## Mn2RuSi in F-43m
DFT-r2SCAN results
remark: doubtful: the run may have ended in a false, metastable or unconverged electronic or spin state
volume of the unit cell (Z = 4): 212.6 Å³

## rhombohedral As6 Ga2 In5 Sb1 in #160
PET-OMAD-S (machine-learned potential) results
volume of the unit cell (hexagonal axes, 42 atoms): 1157 Å³
volume per atom: 27.54 Å³

## orthorhombic intermetallic ZrVW in #74
DFT-HSE06 results
volume of the unit cell (12 atoms): 207.3 Å³
volume per atom: 17.27 Å³

## Ba2MgTaO6 in Fm-3m
DFT-r2SCAN results
volume of the unit cell: 551.2 Å³
number of atoms in the cell: 40

## cubic zinc zirconium oxide Zn6ZrO8 in #225
optPBE-vdW results
volume of the unit cell (60 atoms): 676.6 Å³

## Pb3CdS4 in Imma
MACE-MPA-0 (machine-learned potential) results
volume of the unit cell (Z = 4): 829.7 Å³

## rock salt hafnium nitride in #225
DFT (LDA) results
volume of the unit cell (Z = 4): 88.96 Å³

## Ruddlesden–Popper Sr3Zr2O7 in #36
r2SCAN+rVV10 results
volume of the unit cell (Z = 4): 704.2 Å³
volume per atom: 14.67 Å³

## triclinic Pd10 S1 Se1 in #2
DFT (LDA) results
volume of the unit cell: 172.3 Å³
number of formula units Z: 1
volume per atom: 14.36 Å³

## monoclinic intermetallic Au7CdAg2 in #12
DFT-r2SCAN results
volume of the unit cell: 354.1 Å³
number of formula units Z: 2

## BaI2 in Fm-3m
DFT-HSE06 results
volume of the unit cell (Z = 4): 574.8 Å³
volume per atom: 47.90 Å³

## triclinic copper cobalt oxide CuCo4O5 in #2
r2SCAN+U results
volume of the unit cell (20 atoms): 195.2 Å³

## NaBeAs in P-6m2
DFT-PBEsol results
volume of the unit cell (Z = 1): 56.64 Å³

## orthorhombic Ge1 Sc1 Se3 in #36
rVV10 results
volume of the unit cell: 496.9 Å³
number of atoms in the cell: 20

## orthorhombic tantalum niobium tungsten telluride TaNb2WTe8 in #44
r2SCAN+rVV10 results
volume of the unit cell: 640.0 Å³
number of formula units Z: 2

## monoclinic Br4 Cd1 Cl2 Ir1 Rb1 in #5
BLYP results
volume of the unit cell: 642.5 Å³
number of atoms in the cell: 18